Calculated properties

Fd-3m TiW(100) [bcc (100)]/Fm-3m Pd(100) junction by r²SCAN+rVV10 => work of separation 5.09 J/m², shortest distance across 2.32 Å, contact potential -1.13 eV